First-principles data

NbCoSi (P4/nmm) by DFT-r2SCAN => E_form -0.65 eV per atom
VF3 (R-3c) by r2SCAN+U+rVV10 => crystal density 3.76 g cm⁻³; vs experimental value: density 3360 kg/m³, or 3.36 g/cm³ (rhombohedral)